Q: What does r²SCAN give for a P$_\text{S}$ center (site 1 of 5) in Zn$_{5}$CdS$_{5}$Se (space group Cm, No. 8) (sublattice concentration 1/15)?
A: The unit-cell parameter a is 6.720 Å, the unit-cell edge length b is 3.879 Å, the unit cell dimension c is 19.46 Å, the average of the 4 shortest interatomic distances from the doping site is 2.423 Å and the atomic volume change ΔΩ/Ω$_{0}$ is 0.003 %.

Q: What does r²SCAN give for a Bi$_\text{In}$ center in rh-In$_{2}$O$_{3}$ (sublattice concentration 1/16)?
A: The unit-cell parameter a is 5.546 Å, the unit cell dimension c is 14.60 Å, the average of the 6 shortest interatomic distances from the doping site is 2.334 Å and the atomic volume change ΔΩ/Ω$_{0}$ is 1.659 %.

Task: estimate the r²SCAN result for B20 CoSi (+3% strain applied along the [111] axis).
Answer: unit-cell parameter a 4.405 Å, crystallographic density D$_{x}$ 6.770 g/cm³, mean nearest-neighbour distance 2.296 Å, shortest bond length from Co to its first coordination sphere 2.287 Å, d$_{max}$ from Co to its first coordination shell 2.770 Å and average Poisson strain -0.776 %
When unstrained CoSi (FeSi type (B20), P213) is measured, a = 4.447 Å (X-ray diffraction). When unstrained CoSi (cubic, P213) is measured, the density is 6.6 g/cm³.

Task: estimate the r²SCAN result for PtPdH$_{6}$ (space group R$\bar{3}$, No. 148).
Answer: unit-cell parameter a 4.531 Å, unit cell dimension c 11.52 Å, crystallographic density D$_{x}$ 7.481 g/cm³ and mean nearest-neighbour distance 1.681 Å